{"compound": "Na3AgO2", "space_group": "Ibam", "system": "F on O's site", "method": "r2SCAN with HSE06 band edges", "remark": "further charges may be stable", "number of unpaired electrons in the +1 charge state": 0.00, "number of unpaired electrons in the 0 charge state": 1}
{"compound": "monoclinic O24Ti7Zr5", "space_group": "Pc", "system": "interstitial titanium", "method": "r2SCAN with HSE06 band edges", "number of unpaired electrons in the +4 charge state": 0.00, "number of unpaired electrons in the +3 charge state": 1, "number of unpaired electrons in the +2 charge state": 2, "number of unpaired electrons in the +1 charge state": 1}
{"compound": "chalcopyrite silver aluminum selenide", "system": "aluminum-site vacancy", "method": "r2SCAN with HSE06 band edges", "number of unpaired electrons in the +2 charge state": 1, "number of unpaired electrons in the 0 charge state": 3, "number of unpaired electrons in the -2 charge state": 1, "number of unpaired electrons in the -3 charge state": 0.00}
{"compound": "olivine-type calcium thiosilicate", "system": "substitutional lithium on the calcium site, 4a (0, 0, 0)", "method": "r2SCAN with HSE06 band edges", "number of unpaired electrons in the +1 charge state": 0.00, "number of unpaired electrons in the 0 charge state": 1, "number of unpaired electrons in the -1 charge state": 0.00}
{"compound": "tetragonal strontium hafnate", "space_group": "I4/mcm", "system": "substitutional nickel on the hafnium site", "method": "r2SCAN with HSE06 band edges", "remark": "further charges may be stable; The perfect crystal gains by a distortion that a defect or a carrier set off in another calculation, so it is probably unstable at 0 K, and these numbers are for the undistorted form", "number of unpaired electrons in the -3 charge state": 1}
{"compound": "hexagonal Al4C4Si", "space_group": "P63mc", "system": "interstitial carbon", "method": "r2SCAN with HSE06 band edges", "remark": "further charges may be stable", "number of unpaired electrons in the +4 charge state": 0.00, "number of unpaired electrons in the +1 charge state": 1, "number of unpaired electrons in the -2 charge state": 0.00}
{"compound": "orthorhombic AlGa2N3", "space_group": "Imm2", "system": "substitutional magnesium on the gallium site", "method": "r2SCAN with HSE06 band edges", "remark": "further charges may be stable", "number of unpaired electrons in the 0 charge state": 1, "number of unpaired electrons in the -1 charge state": 0.00}
{"compound": "triclinic N2OSrW", "space_group": "P1", "system": "substitutional cerium on the strontium site, 1a (0.74, 0.77, 0.75)", "method": "r2SCAN with HSE06 band edges", "remark": "further charges may be stable", "number of unpaired electrons in the +2 charge state": 0.00, "number of unpaired electrons in the +1 charge state": 1}
{"compound": "α-MoO3", "space_group": "Pnma", "system": "Cl on O's site, site 4c at 0.23 0.25 0.03", "method": "r2SCAN+rVV10 with HSE06 band edges", "remark": "further charges may be stable", "number of unpaired electrons in the +1 charge state": 0.00, "number of unpaired electrons in the 0 charge state": 1}
{"compound": "K2Ca6Si4O15", "space_group": "P2/c", "system": "N on O's site, site 2e at 0 0.26 0.25", "method": "r2SCAN with HSE06 band edges", "number of unpaired electrons in the 0 charge state": 1, "number of unpaired electrons in the -1 charge state": 0.00}
{"compound": "rhombohedral magnesium cyanamide", "space_group": "R-3m", "system": "magnesium-site vacancy", "method": "r2SCAN with HSE06 band edges", "remark": "further charges may be stable", "number of unpaired electrons in the -1 charge state": 1, "number of unpaired electrons in the -2 charge state": 0.00}
{"compound": "orthorhombic zinc silicon nitride", "space_group": "Pna21", "system": "interstitial nitrogen", "method": "r2SCAN with HSE06 band edges", "number of unpaired electrons in the +2 charge state": 1, "number of unpaired electrons in the +1 charge state": 2, "number of unpaired electrons in the 0 charge state": 1, "number of unpaired electrons in the -1 charge state": 0.00}